| Formula | Case | Theory | Remark | Result |
|---|---|---|---|---|
| Pd_Ni substitutional defect at the interface between NiSi₂(110) and Si(110) | 1.59×10¹⁴ per cm² | r²SCAN | another sort of site lies lower; an idealized interface; this method failed its lab check | energy of an interstitial in bulk Si relative to the main interface site 1.38 eV; energy on the Si site in the first atomic layer of NiSi₂ relative to the main interface site -0.15 eV; energy on the Ni site in the first atomic layer of NiSi₂ relative to the main interface site 0.00 eV; solute energy relative to the main interface site (substituted for Ni, second atomic layer on the NiSi₂ side) 0.34 eV; solute energy relative to the main interface site (substituted for Si, second atomic layer on the NiSi₂ side) -0.12 eV; energy for Ni-site substitution in the NiSi₂ interior with respect to the main interfacial site 0.33 eV |
| Sn incorporated on Ge or Si sites at the boundary between the Ge layer and the underlying Si(111) | 1.95×10¹⁴ per cm² | r²SCAN | - | ΔE vs. main interface site (Ge site, Ge interior) 0.09 eV |
| tin occupying Ge or Si lattice sites at the interface of Si₀.₇₅Ge₀.₂₅ on (110)-oriented silicon | 1.19×10¹⁴ per cm² | r²SCAN | the alloy is an ordered stand-in | energy for Ge-site substitution in the Si₀.₇₅Ge₀.₂₅ interior with respect to the main interfacial site 0.05 eV; energy for Si-site substitution in the Si₀.₇₅Ge₀.₂₅ interior with respect to the main interfacial site 0.02 eV |
| F interstitial at the NiSi₀.₅Ge₀.₅(010)/Si₀.₅Ge₀.₅(001) interface | 1.62×10¹⁴ per cm² | r²SCAN | another sort of site lies lower; a nearly equal site gives another shift; a lone dopant may differ; an idealized interface; this method failed its lab check | energy of the interstitial configuration in the interior of the Si₀.₅Ge₀.₅ layer, measured from the primary interface site 1.15 eV; E_rel of the interface interstitial vs. the main interface site 0.00 eV; energy on the Si site in the first atomic layer of NiSi₀.₅Ge₀.₅ relative to the main interface site -0.08 eV; energy of the interstitial configuration in the interior of the NiSi₀.₅Ge₀.₅ layer, measured from the primary interface site 2.14 eV; energy for Ni-site substitution in the NiSi₀.₅Ge₀.₅ interior with respect to the main interfacial site 1.38 eV |